[r²SCAN+D3(BJ)] Hf3TiS5Se3 (Cm, no. 8), Se-site Sb (SbSe) (next to 2 Hf and 1 Ti), 1 in 9 (remark: doubtful): substitution energy = 2.72 eV
[hybrid DFT (HSE06)] TiNi2Si3 (I4/mmm), (101) surface, 3.7 Å film: calculated band gap = 0.00 eV
[PET-OMat-S (machine-learned potential)] YCrF6 (R-3, no. 148), on the lattice of BiCrF6 (remark: doubtful: it relaxed to a cell whose proportions differ from the given one's by over 8%): lowest optical phonon at the zone centre (negative if imaginary) = 46.80 cm⁻¹
[r²SCAN+SOC] HfZrCGe (P-6m2), neutral Zr-on-Ge antisite (next to 6 Hf), 32-atom cell: density of states within about 0.4 eV of the Fermi level = 0.406 states/eV per atom
[Boltzmann equation in r²SCAN] Ag2S3 (Fdd2, no. 43): mean width of the phonons, as a share of their frequency, in r2SCAN at 300 K = 9.1 %
[r²SCAN with HSE06 band edges] Mg2SiO4 (Cmc21), N on O's site, site 4a at 0 0.01 0.25 (remark: further charges may be stable): emission width at 300 K (electron capture at charge 0) = 0.92 eV
[DFT (r2SCAN)] Rb3Ac2InO6 (C2/m, no. 12): volume = 19.3 Å³/atom
[r²SCAN+rVV10] Ag3PuCl6 (R-3, no. 148): site moments (Pu) = 4.71 μB
[PET-OMAD-S (machine-learned potential)] RbGeH3 (R3m, no. 160), on the lattice of CsGeH3: lowest optical phonon at the zone centre (negative if imaginary) = 44.99 cm⁻¹
[DFT (r2SCAN)] Mg2ZrPt5 (I4/mmm, no. 139): shear modulus = 83.7 GPa, Young's modulus = 217 GPa, Poisson ratio = 0.30, density = 14.6 g/cm³, hydrostatic bulk modulus = 179 GPa, universal anisotropy index = 0.63
[r²SCAN+rVV10 with independent particles and HSE06's gap, where absorption reaches 1 per μm] K2Au2SnS4 (P-1, no. 2), on the r2SCAN+rVV10 structure (remark: by direct transitions alone, 0.47 eV above the indirect gap): calculated optical gap = 3.14 eV [measured: band gap = 2.78 eV]
[r²SCAN+SOC] Au2NbVS4 (P-6m2, no. 187): orbital moments (spins along c, V) = -0.005 μB, orbital moments (spins along a, V) = -0.013 μB
[DFT (r2SCAN)] La5Ni6 (Cmmm, no. 65): absorption of a small sphere in water (400 to 700 nm) = 15 μm²/μm³, absorption of a small sphere in water (700 to 1350 nm) = 4.7 μm²/μm³
[hybrid DFT (HSE06)] As4SeS2 (R-3m) (remark: doubtful: it includes the strain energy of another functional's geometry): formation energy = 0.02 eV/atom
[r²SCAN+SOC] TiSnGeO6 (P-31c), electrons: highest power factor over relaxation time (300 K) = 8.1 ×10¹⁰ W/(m K² s), highest power factor over relaxation time (600 K) = 21 ×10¹⁰ W/(m K² s), highest power factor over relaxation time (900 K) = 32 ×10¹⁰ W/(m K² s)
[DFT (r2SCAN)] Sr3In2Sn (Cmmm): shear modulus = 17.8 GPa, Young's modulus = 45.0 GPa, Poisson ratio = 0.27, density = 5.08 g/cm³, hydrostatic bulk modulus = 31.7 GPa
[DFT (LDA)] InSiS3 (C2/m, no. 12): highest zone-centre vibration of the computed cell = 583.2 cm⁻¹
[r²SCAN+rVV10] ScPdSb(110) with a CdSnAs2(101) overlayer: work of separation = 1.39 J/m², shortest distance across = 2.52 Å, interface dipole = 0.535 eV
[DFT (r2SCAN)] ErRh4B4 (P42/nmc): reflectance (450 nm) = 53 %, reflectance (550 nm) = 51 %, reflectance (633 nm) = 54 %, reflectance (650 nm) = 55 %
[r²SCAN+SOC] AlF3 (P4/mbm), holes: Seebeck coefficient at 300 K (doping 1e+18 per cm³) = 757 μV/K, Seebeck coefficient at 300 K (doping 1e+19 per cm³) = 559 μV/K, Seebeck coefficient at 300 K (doping 1e+20 per cm³) = 361 μV/K, Seebeck coefficient at 300 K (doping 1e+21 per cm³) = 167 μV/K
[HSE06+SOC] Ag2CdSnTe3S (Cm), holes: highest power factor over relaxation time (with a coefficient of at least 100 microvolt per K, 300 K) = 4.7 ×10¹⁰ W/(m K² s)
[DFT (r2SCAN)] V4GaAsN2 (P-6m2, no. 187): permittivity at 633 nm (ε1) = -0.39, permittivity at 633 nm (ε2) = 20
[DFT (r2SCAN)] La3PtGa10 (Pmmm, no. 47): colour CIELAB (L*) = 78, colour CIELAB (a*) = 1, colour CIELAB (b*) = 1, colour CIELAB (C*) = 2
[DFT (r2SCAN)] Cu3Ag3Sn2Sb2 (Pm, no. 6): bulk modulus = 79 GPa
[r²SCAN+rVV10] C11H18N2O3S2 (P-1, no. 2): electron mass (at 2° from a) = 1.3 m_e, electron mass (at 4° from the normal to the ac plane) = 2.8 m_e
[DFT (r2SCAN)] Ca8N4Se (F-43m, no. 216): largest shear thickness coupling k2 = 9.4 %, largest clamped film e31f = 0.64 C/m², largest harvesting figure = 2.8 GPa
[HSE06+SOC] HgZnSeS (R3m), holes: Seebeck coefficient at 900 K (doping 1e+18 per cm³) = 688 μV/K, Seebeck coefficient at 900 K (doping 1e+19 per cm³) = 492 μV/K, Seebeck coefficient at 900 K (doping 1e+20 per cm³) = 300 μV/K, Seebeck coefficient at 900 K (doping 1e+21 per cm³) = 137 μV/K
[DFT (r2SCAN)] Ca4ZrN4 (P-1, no. 2): hole mass (at 9° from [1−10]) = 1.7 m_e, hole mass (at 4° from [110]) = 3.4 m_e, hole mass (at 9° from the normal to the ab plane) = 9.4 m_e
[HSE06+BSE] WMoS3Se (Pmc21), sheet, 1 layer: binding energy of the lowest direct exciton = 0.524 eV, energy of the lowest bright exciton = 1.768 eV
[HSE06+SOC] RbAuBr3 (C2/m, no. 12): undoped carriers of each sign (600 K) = 3.9e+16 per cm³, undoped carriers of each sign (900 K) = 8.7e+17 per cm³
[hybrid DFT (HSE06)] K4ZnAs2 (R-3m, no. 166), As self-interstitial (As(i)) (remark: further charges may be stable): transition level above valence band (+1/0) = 0.41 eV, transition level below conduction band (+1/0) = 1.02 eV, transition level above valence band (0/-1) = 1.34 eV, transition level below conduction band (0/-1) = 0.08 eV
[r²SCAN+rVV10] USbSe (P4/nmm, no. 129): band centre from the Fermi level (filled shells, Sb 5p) = -3.28 eV, electrons per atom (filled shells, Se 4p) = 4.4, band centre from the Fermi level (filled shells, Se 4p) = -3.63 eV